DFT results

BaTeS2 (P-421m)
functional: MACE-MPA-0+D3(BJ) (machine-learned potential)
unit-cell volume (Z = 2): 215.8 Å³
volume per atom: 26.97 Å³

MgPbBi2 (P4/mmm)
functional: GGA-PBEsol
unit-cell volume: 112.8 Å³
number of atoms in the cell: 4